Calculated properties

DyMgCu4 (F-43m); r²SCAN (remark: 4f moments left out); total magnetic moment per atom: 0.00 μ_B/atom
LiMn(SO4)F (P-1); r²SCAN+U; total magnetic moment per atom: 0.00 μ_B/atom
Sc5Ga (Cm); r²SCAN; total magnetic moment per atom: 0.00 μ_B/atom
Sr3NiPd8 (R3m); r²SCAN (remark: the magnetic order is undecided); total magnetic moment per atom: 0.13 μ_B/atom
ordered MgSe₀.₅S₀.₅ (P4/mmm, no. 123); r²SCAN+rVV10; total magnetic moment per atom: 0.00 μ_B/atom
Mo₄(P₄O₁₃)(PO₄)(P₂O₇) (P-1, no. 2); r²SCAN+U; total magnetic moment per atom: 0.00 μ_B/atom
RuRhPt6 (C2/m); r²SCAN; total magnetic moment per atom: 0.34 μ_B/atom
CuAsBrCl6 (P1); r²SCAN+rVV10; total magnetic moment per atom: 0.00 μ_B/atom
TiNbV2N4 (P4/mmm), on the lattice of ZrNbV2N4; HSE06; total magnetic moment per atom: 0.41 μ_B/atom
Bi2Ti2O7 (P31); r²SCANh; total magnetic moment per atom: 0.00 μ_B/atom
ordered Ba₀.₅Ca₀.₅Te (Fd-3m, no. 227); r²SCAN+rVV10; total magnetic moment per atom: 0.00 μ_B/atom
Pt₄Ag (R-3m, no. 166); r²SCAN; total magnetic moment per atom: 0.00 μ_B/atom